Simulation summary

We ran r²SCAN on La3Al2 (#71) and found that its bulk modulus B is 47 GPa.
We ran r2SCAN+rVV10 with HSE06 band edges on a nitrogen dopant on a tellurium site (N_Te) in ordered Mg0.25Cd0.5Zn0.25Te (#82) (in the growth that favours it most) and found that its formation energy (charge +1, Fermi level at VBM) is 3.25 eV, its formation energy (charge 0, Fermi level at VBM) is 3.13 eV and its formation energy (charge -1, Fermi level at VBM) is 3.23 eV.
When Zn2(PO4)F (C2/c) is calculated with HSE, the calculated bandgap is 5.49 eV.
We ran GGA-PBEsol on NbRh3Cd2 (P4/mmm) and found that its bulk modulus B is 177 GPa.
When Mg2Ta2FeCoIr2 (#115) is calculated with r²SCAN, the total magnetic moment per atom is 0.01 μB/atom.
When FeCoSi2 (#123) is calculated with r²SCAN, the formation enthalpy is -0.30 eV atom⁻¹.
When CsAu3Te2 (#164) is calculated with r2SCAN+rVV10, the valence-band separation Ev1 − Ev2 is 0.00 eV.
When a phosphorus dopant on a silicon site paired with an aluminum dopant on a silicon site (P_Si–Al_Si) in ZrSiO4 (zirconium(IV) silicate) (#141) is calculated with r²SCAN, the E(+1/0) - E_VBM is -0.12 eV and the E(0/−2) - E_VBM is 5.00 eV.
When CaSb4Te7 (#164) is calculated with r2SCAN+rVV10, the conduction-band effective mass is 0.45 m0.
When fluorite-type barium dibromide is calculated with HSE, the calculated smallest direct band-gap energy Eg,dir is 5.91 eV.
We ran HSE on In3Ga4P4As3 (R3m) and found that its calculated lowest direct band-gap energy E_dir is 0.768 eV and its orientationally averaged effective hole mass (harmonic average) is 0.199 m0.
We ran r²SCAN on ZnGa7 (#225) and found that its shear modulus is 6.0 GPa, its Young's modulus is 17.3 GPa, its ν is 0.45, its ρ_calc is 6.61 g/cc, its bulk modulus (K) is 60.3 GPa and its universal elastic anisotropy index is 0.42.